First-principles data

PW91 predicts that a (11-20)-oriented surface of Ga2AlP2Sb (space group P3m1, trigonal) (4.1 Å film) (remark: doubtful: it includes the strain energy of another functional's geometry) has a γ_surf of 0.46 J/m².
PET-OMAD-S (machine-learned potential) gives a (001)-oriented surface of ZrSi2 (space group Cmcm, orthorhombic) (5.5 Å film) a γ_surf of 1.80 J/m².
r2SCAN gives the (011) surface of YCu2 (space group Imma) a γ_surf of 1.19 J/m².
r2SCAN predicts that a (331)-oriented surface of ZrCu2Cd (space group Fm-3m, cubic) has a γ_surf of 1.78 J/m².
PBEsol predicts that a (100)-oriented surface of orthorhombic IrSi (11.1 Å film) has a γ_surf of 2.85 J/m².
r2SCAN gives a (10-14)-oriented surface of NaScS2 (space group R-3m, rhombohedral) a γ_surf of 0.48 J/m².
PBEsol predicts that the (010) surface of K4HfCS6 (space group Imm2) (11.3 Å film) has a γ_surf of 0.22 J/m².
PBE gives a (11-20)-oriented surface of HfMoN2 (space group P-6m2, hexagonal) (8.9 Å film) a γ_surf of 2.04 J/m².
PBE predicts that the (110) surface of CsCl-type CoSi (space group Pm-3m) (5.8 Å film) (remark: doubtful: it includes the strain energy of another functional's geometry) has a γ_surf of 0.92 J/m².
LDA predicts that a (010)-oriented surface of Sc2Au (space group Pnma, orthorhombic) has a γ_surf of 1.60 J/m².
r²SCAN+rVV10 gives a (110)-oriented surface of LiRhGa2 (space group Fm-3m, cubic) a γ_surf of 1.25 J/m².
PBE predicts that a (001)-oriented surface of RuFe2 (space group Fmmm, orthorhombic) (12.4 Å film) has a γ_surf of 2.50 J/m².
PBE gives a (110)-oriented surface of ScInN2 (space group P4/mmm, tetragonal) (9.1 Å film) (remark: doubtful: it includes the strain energy of another functional's geometry) a γ_surf of 0.87 J/m².
LDA predicts that the (001) surface of galena (PbS) (space group Fm-3m) (9.0 Å film) (remark: doubtful: it includes the strain energy of another functional's geometry) has a γ_surf of 0.38 J/m².
r²SCAN+rVV10 predicts that a (101)-oriented surface of Tl3AlF6 (space group I4/m, tetragonal) has a γ_surf of 0.29 J/m².
PBE predicts that a (110)-oriented surface of tetragonal AgGaS2 (5.9 Å film) (remark: doubtful: it includes the strain energy of another functional's geometry) has a γ_surf of 0.33 J/m².
PBE+D3(BJ) predicts that a (010)-oriented surface of CuSn4 (space group Ccce, orthorhombic) (18.1 Å film) (remark: doubtful: it includes the strain energy of another functional's geometry) has a γ_surf of 0.62 J/m².
MACE-MPA-0 (machine-learned potential) gives a (11-20)-oriented surface of WAlN2 (space group P3m1, trigonal) (4.5 Å film) a γ_surf of 1.56 J/m².
LDA gives a (101)-oriented surface of rutile GeO2 (space group P42/mnm, tetragonal) (9.6 Å film) a γ_surf of 1.95 J/m².
PBE predicts that a (100)-oriented surface of A15 V3Pt (space group Pm-3n, cubic) has a γ_surf of 2.63 J/m².
PBE gives a (10-10)-oriented surface of hcp Au (5.0 Å film) a γ_surf of 0.60 J/m². When Au (fcc, Fm-3m) is measured, the mean surface energy is 1.4 J/m² (solid surface tension).
r2SCAN predicts that a (110)-oriented surface of YScGe2 (space group Pmmn, orthorhombic) has a γ_surf of 1.04 J/m².
r2SCAN predicts that the (011) surface of Zr2Ir2Cd (space group Immm) has a γ_surf of 1.66 J/m².
PBE gives a (100)-oriented surface of YNi2Si2 (space group I4/mmm, tetragonal) (5.9 Å film) (remark: doubtful: it includes the strain energy of another functional's geometry) a γ_surf of 1.79 J/m².
r2SCAN predicts that a (10-13)-oriented surface of LaPdGe (space group P63/mmc, hexagonal) has a γ_surf of 1.09 J/m².
r2SCAN gives a (001)-oriented surface of CrF2 (space group P21/c, monoclinic) (4.7 Å film) (remark: doubtful: it includes the strain energy of another functional's geometry) a γ_surf of 0.95 J/m².
PBEsol predicts that the (100) surface of WMoSi4 (space group C2/m) (3.9 Å film) has a γ_surf of 2.65 J/m².
MACE-MPA-0 (machine-learned potential) gives a (11-20)-oriented surface of Pb2STe (space group P3m1, trigonal) (8.6 Å film) a γ_surf of 0.21 J/m².
r²SCAN+rVV10 predicts that a (001)-oriented surface of BaAgBi (space group P4/nmm, tetragonal) has a γ_surf of 0.38 J/m².
PBE predicts that the (010) surface of Sr2CuO3 (space group Immm) (7.8 Å film) (remark: doubtful: it includes the strain energy of another functional's geometry) has a γ_surf of 0.88 J/m².
PET-OMat-S+D3(BJ) (machine-learned potential) gives a (001)-oriented surface of BaCO3 (space group Pnma, orthorhombic) (8.9 Å film) a γ_surf of 0.63 J/m².
r2SCAN gives a (001)-oriented surface of Cs4Zr6SbTe11 (space group Pm, monoclinic) (another cut) a γ_surf of 0.42 J/m².